Y8InSe4 (I4/m, tetragonal)
functional: DFT-r2SCAN
λep⟨(ħω)²⟩ in r²SCAN, including any correction for spin–orbit coupling: 56 meV²
logarithmic average phonon frequency ω_log in r2SCAN, including any spin-orbit correction: 10.6 meV

Tl2FePu3O12 (C2/m)
functional: r²SCAN shifted to the HSE06 gap
computed excess of the optical onset over the energy gap: 0.00 eV
direct absorption edge (α = 10 μm⁻¹): 2.30 eV
α_dir(589 nm): 0.00 per μm
theoretical maximum power conversion efficiency of a 0.5 μm thick solar cell from direct absorption: 20.2 %

Ga2SiTe (I-42d, tetragonal)
functional: DFT-HSE06
Young's modulus calculated with HSE06: 87 GPa
shear modulus: 35.1 GPa
bulk modulus K at the HSE06 level: 56 GPa
Poisson ratio of the polycrystal: 0.242

Bi3(TeO6)(BO3) (P63, hexagonal), V(Te) defect
functional: r²SCAN with HSE06 band edges
(4+/3+) transition level above the valence band: 0.85 eV
(4+/3+) transition level below the conduction band: 3.17 eV
(1−/2−) double acceptor level above the valence band: 1.56 eV
(1−/2−) double acceptor level below the conduction band: 2.47 eV
(2−/4−) transition level above the valence band: 1.80 eV
(2−/4−) transition level below the conduction band: 2.23 eV

CsK4CuO2Se (P4/mmm)
functional: MACE-MPA-0 (machine-learned potential)
stiffness matrix element C44: 3.39 GPa
ν (Hill average): 0.316
longitudinal wave velocity of the polycrystalline aggregate: 3.308 km/s
vt (polycrystal): 1.716 km/s
elastic Debye temperature θD: 184.6 K

BaPdAuGaSn (P4/nmm, tetragonal)
functional: DFT-r2SCAN
bare intraband plasma frequency ħω_p: 4.46 eV
unscreened plasma energy (minimum over polarisation directions): 2.32 eV
lowest plasmon excitation energy: 11.50 eV
plasmonic quality factor −ε1/ε2 at 633 nm: 0.63
solar absorptance αs (opaque): 36 %
visible light transmittance of a 10 nm film: 32 %

Ir2FeGa (P4/mmm, tetragonal)
functional: DFT-r2SCAN
Ir-5d N(EF) per eV per Ir atom: 0.21
Fe-3d N(EF) per eV per Fe atom: 0.48
Ga-4s N(EF) per eV per Ga atom: 0.011
Ga-4p N(EF) per eV per Ga atom: 0.074

CeCoGe (P4/nmm, tetragonal)
functional: DFT-r2SCAN
abs((N_↑ − N_↓)/(N_↑ + N_↓)) at EF: 43 %